MnFe2Si (manganese iron silicide) in Fm-3m, #225
functional: DFT-PBEsol
cell volume: 168.2 Å³
number of formula units Z: 4
volume per atom: 10.51 Å³